Computed values

r²SCAN+rVV10 predicts that Tl3Ce2BiSe6 (space group C2/m) has a volume of 31 Å³ per atom.
r2SCAN gives Hf3Zr5N8 (space group R-3m) a volume of 12 Å³ per atom.
PET-OMat-S (machine-learned potential) predicts that SrPb3Se4 (space group Cmmm) has a volume of 30 Å³ per atom.
r2SCAN gives MoPd3 (space group R-3m) a volume of 15 Å³ per atom.